At the r²SCAN level, NpAu2Si2 (001) [No. 139] (terminated by a half-occupied layer of Au over Si) shows a WF of 4.28 eV.
According to r²SCAN, BaAg2GeS4 [No. 23] has a static ε_r of 11.7.
At the r²SCAN level, LaSc2Mg9 [No. 166] shows a mean atomic volume of 24.8 A^3/atom.
At the r2SCAN+rVV10 level, Na5Ca2N [No. 166] shows a mean atomic volume of 31.2 A^3/atom.